Computed values

PaO2F (P3m1) by r²SCAN => heat of formation -3.87 eV/atom
Hg2CsBr5 (P21/m) by r2SCAN+rVV10 => energy above the ground-state hull 0.0 meV/atom, cohesion energy 2.16 eV/atom, crystallographic density Dx 5.75 g/cm3, energy of formation including the spin-orbit interaction -0.946 eV/atom